Computed values

crystal & space group & method & ΔH$_{f}$ [eV atom⁻¹] \\
\hline
monoclinic NaAuH$_{2}$S$_{2}$ & Pm, no. 6 & r2SCAN & -0.4 \\